Calculated properties

DFT (r2SCAN) predicts that AuBa2Sn2Zn (space group P-6m2, No. 187) has an absolute value of the nuclear quadrupole coupling constant of zinc of 25.8 MHz and a highest zero-field quadrupole resonance frequency of the Zn nuclei of 7.73 MHz.